Computed values

DFT-r2SCAN run on iridium in contact with indium phosphide (100) finished: interfacial energy = 0.400 J m-2
DFT-r2SCAN run on dinickel silicide in contact with silicon(111), with As segregated at the interface finished: interfacial energy = 0.60 J m-2
DFT-r2SCAN run on cobalt disilicide in contact with silicon(111), with H segregated at the interface finished: interfacial energy = 0.87 J m-2
DFT-r2SCAN run on IrSn2 on InGaAs2(110) finished: interfacial energy = 0.78 J m-2